compound, symmetry, functional, result
Sr2TeO5, Cmcm, r²SCAN, main component Vzz of the EFG tensor at Sr -6.55 ×10²¹ V/m²; (Vxx − Vyy)/Vzz at the Sr site 0.67; abs(CQ) for Sr 48.3 MHz; highest nuclear quadrupole resonance frequency of strontium 7.75 MHz; main component Vzz of the EFG tensor at Te 25.5 ×10²¹ V/m²; (Vxx − Vyy)/Vzz at the Te site 0.10
Cu2SnGeAs4, I-4, r²SCAN, main component Vzz of the EFG tensor at As -13.1 ×10²¹ V/m²; (Vxx − Vyy)/Vzz at the As site 0.72; abs(CQ) for As 98.2 MHz; highest nuclear quadrupole resonance frequency of arsenic 53.2 MHz